{"formula": "RhTe2 contact to MoTe2 monolayer", "xc": "r2SCAN+rVV10", "unrelaxed work of separation [J/m²]": 0.364, "spacing [Å]": 3.41, "work function of the contact [eV]": 5.21, "change of vacuum level on adding the sheet [eV]": -0.675}